At the r2SCAN+U, scaled to measurement level, cubic CdSr2TeO6 [Fm-3m] shows an Eem(Mn²⁺) from r²SCAN+U of 2.23 eV.

According to r2SCAN+U, scaled to measurement, BaZnO2 [Cmcm] has an Eem(Mn²⁺) from r²SCAN+U of 2.24 eV.